DFT results

Calculations on trigonal SrTh₂GeBiSb (No. 156) with r²SCAN+rVV10 yield a mean E_vac for a set of vacancies of 3.01 eV. Calculations on L12 hafnium trialuminide with r2SCAN yield a mean E_vac for a set of vacancies of 0.65 eV.